Calculated properties

We ran HSE06 on AcBiBr6 (P-6) and found that its theoretical least direct gap is 3.33 eV.
When RbSr(CO3)F (P-6m2) is calculated with r²SCAN, the theoretical least direct gap is 4.77 eV.